r2SCAN+rVV10 gives amorphous Si74Mg20P6 oxide (remark: a learned potential made the glass) a dens. of 2.366 g cm⁻³, a Young's modulus (Y) of 68.817 GPa, a ⟨CN_cation⟩ of 4.110, a mean bond length of 1.705 angstrom and a formation energy of -2.925 eV atom⁻¹. r2SCAN+D4 predicts that rhombohedral BSe in R-3m, no. 166 has a crystallographic density D_x of 4.57 g cm⁻³ and a formation energy with respect to competing phases of 12 meV per atom. r2SCAN predicts that hexagonal LuAu4Sn in P6/mmm, no. 191 has a crystallographic density D_x of 14.82 g cm⁻³, an average distance from each atom to its closest neighbor of 2.862 angstrom, a lattice parameter along the a axis of 4.754 angstrom, a lattice parameter c of 6.193 angstrom and an avg. NN distance at the Lu site (14 neighbors) of 3.120 angstrom. r2SCAN+rVV10 gives Pb3CdSe4 in Pm-3m a crystallographic density D_x of 7.95 g cm⁻³, a formation energy with respect to competing phases of 60 meV per atom, an E_coh of 3.30 eV atom⁻¹ and a density of states at the Fermi energy of 0.07 per eV per atom. r2SCAN predicts that full-Heusler Fe2NbAl in Fm-3m, no. 225 has a crystallographic density D_x of 7.58 g cm⁻³, a formation energy with respect to competing phases of 18 meV per atom and an E_coh of 5.06 eV atom⁻¹. r2SCAN+U predicts that cubic LaMn3V4O12 in Im-3, no. 204 has a crystallographic density D_x of 5.54 g cm⁻³. r2SCAN predicts that orthorhombic Fe2NiPt2Cu in Fdd2, no. 43 has a crystallographic density D_x of 13.33 g cm⁻³, a formation energy with respect to competing phases of 49 meV per atom, an E_coh of 5.09 eV atom⁻¹ and a density of states at the Fermi energy of 0.56 per eV per atom. r2SCAN gives orthorhombic TiSnO4 in Cmmm, no. 65 a crystallographic density D_x of 5.67 g cm⁻³, a formation energy with respect to competing phases of 25 meV per atom and an E_coh of 5.79 eV atom⁻¹.